Calculated properties

| formula | symmetry | case | functional | remark | result |
|---|---|---|---|---|---|
| Bi3La8Sb3 | C2, No. 5 | 121Sb Mössbauer spectrum | r2SCAN+rVV10 | - | average isomer shift relative to InSb 1.27 mm/s |
| Zr2Mg4Sc | I4/mmm, No. 139 | - | DFT-r2SCAN | - | number of interstitial electrons per formula unit 0.13 |
| PdAg3Br6Cl2 | C2/m, No. 12 | - | r2SCAN+rVV10 | - | ε″ (interband, 3 eV) 2.5; ε″ (interband, 5 eV) 2.5 |
| Cr3Mn2LiO8 | R3m, No. 160 | - | r2SCAN+U shifted to the HSE06 gap | - | refractive index extrapolated to infinite wavelength 2.18; electronic dielectric constant 4.73; real refractive index (589 nm) 2.29; long-wavelength birefringence 0.073; optical birefringence at 589 nm 0.101; direct absorption onset at α = 1 μm⁻¹ 2.66 eV |
| SnPdScMg | F-43m, No. 216 | - | SOGGA11 | without LO-TO splitting | highest Γ-point phonon frequency 208 1/cm |
| TaRh3/ZnO(000-1) interface | - | - | DFT-r2SCAN | - | interfacial energy per unit area (γ_int) 1.41 J/m^2 |
| AlSe | P63mc | - | r2SCAN+rVV10 and r2SCAN | signs depend on the cell's orientation | piezoelectric coefficient d15 -0.8 pC/N; piezoelectric coefficient d31 0.0 pC/N; piezoelectric coefficient d33 0.0 pC/N |
| amorphous In38Sn35Zn27 oxide | - | - | r2SCAN+rVV10 | a learned potential made the glass; this method failed its lab check; its conductivities tend to be low | Allen–Feldman κ at 600 K 0.911 W m-1 K-1 |
| SnSrI4(100) | C2/m, No. 12 | - | DFT-r2SCAN | - | VBM depth below vacuum 6.26 eV |
| Nb8Tc | I4/mmm | - | anisotropic Eliashberg theory in r2SCAN | - | anisotropic Eliashberg Tc (r2SCAN, with any spin-orbit correction) 12.3 K |
| CrMnKCl6 | P-31c, No. 163 | - | DFT-HSE06 | - | largest magnitude of the magnetisation integrated over one Mn-centred atomic sphere 4.50 μ_B; largest magnitude of the magnetisation integrated over one Cr-centred atomic sphere 2.78 μ_B |
| Al3PtNbTi | Amm2, No. 38 | - | PBEsol+DMFT | - | calculated band gap 0.00 eV |
| BaSrCu2P2 | P-3m1 | - | DFT-r2SCAN | - | ε″ (interband, 0.5 eV) 0.23; ε″ (interband, 0.75 eV) 0.50; ε″ (interband, 1 eV) 0.05; ε″ (interband, 1.25 eV) 1.4; ε″ (interband, 1.5 eV) 4.0; ε″ (interband, 2 eV) 7.7 |
| GaIn3Se3S | Cm, No. 8 | pressurized to 6 GPa | rVV10 | - | wavenumber of the lowest-lying optical phonon at the Brillouin zone centre (negative if imaginary) 41.22 1/cm |
| NdN(100) (Fm-3m) with a TiGa3(112) (I4/mmm) overlayer | - | - | r2SCAN+rVV10 | this method failed a lab check: work of separation | work of interfacial separation 1.76 J/m^2 |
| alpha-aluminum(III) oxide | R-3c, No. 167 | Ru interstitial, under the most favorable growth conditions for the defect | r2SCAN with HSE06 band edges | further charges may be stable | E_form at the VBM (q = +2) 0.13 eV; E_form at the VBM (q = +1) 5.62 eV; E_form at the VBM (q = 0) 11.96 eV; E_form at the VBM (q = -1) 18.58 eV |
| BiBaNa | P-62m, No. 189 | - | HSE06 + spin-orbit coupling | - | intrinsic a-axis conductivity per unit relaxation time (σa/τ) at room temperature 7.1e-05 ×10¹⁸ per Ω m s; intrinsic a-axis conductivity per unit relaxation time (σa/τ) at T = 600 K 0.022 ×10¹⁸ per Ω m s; intrinsic a-axis conductivity per unit relaxation time (σa/τ) at T = 900 K 0.19 ×10¹⁸ per Ω m s; intrinsic σ/τ along c at room temperature 7.7e-05 ×10¹⁸ per Ω m s; intrinsic σ/τ along c at 600 K 0.020 ×10¹⁸ per Ω m s; intrinsic σ/τ along c at 900 K 0.18 ×10¹⁸ per Ω m s |
| ThCe4O10 | I4/m, No. 87 | - | DFT-r2SCAN | - | ΔE_hull 5 meV per atom; E_coh 7.16 eV atom⁻¹; density 7.72 g/cm3; DFT+SOC formation energy -3.813 eV atom⁻¹ |
| Fe8Mo3Sc | P3m1, No. 156 | - | DFT-r2SCAN | - | calculated band gap 0.00 eV |
| TlI-type stannous sulfide | - | holes | r2SCAN + spin-orbit coupling | The undoped crystal's own electrons and holes change the coefficient by 10 μV/K or more up to 10¹⁸ per cm³ at 600 K and up to 10¹⁹ at 900 K, and the second set's often at heavier doping and lower temperature too. Those values hang on the gap, and on giving electrons and holes the same relaxation time. r2SCAN usually makes a gap too narrow. HSE06 gives these bands a gap of 0.55 eV | S (300 K, doping 1e+18 cm⁻³) 333 μV K⁻¹; S (300 K, doping 1e+19 cm⁻³) 156 μV K⁻¹; S (300 K, doping 1e+20 cm⁻³) 66 μV K⁻¹ |
| Sc4Ge2O | I4/mmm, No. 139 | - | DFT-PBEsol | - | D(E) averaged from about 0.4 eV below to about 0.4 eV above EF 0.769 states/eV per atom |
| RuFeO4 | I41md, No. 109 | start: r²SCAN+U | G₀W₀@r2SCAN+U | - | energy separation between spin-up and spin-down conduction band minima from single-shot GW on r2SCAN+U 0.00 eV; spin splitting ΔE_VBM (G₀W₀/r²SCAN+U) 0.00 eV |
| a-O60Ga40 | - | Sb-on-Ga substitution | DFT-HSE06 | this method missed its lab check; a learned potential made the glass | standard deviation over sites of the vertical charge transition level above the VBM, charge +1 to +2 0.21 eV; standard deviation over sites of the vertical charge transition level above the VBM, charge +1 to 0 0.14 eV; standard deviation over sites of the vertical charge transition level above the VBM, charge 0 to +1 0.50 eV |
| Ca3Cu3As4O16 | C2, No. 5 | - | r2SCAN+U | - | E_VBM − E_VBM(opposite spin) 0.08 eV; opposite-spin conduction band edge above the CBM 0.00 eV |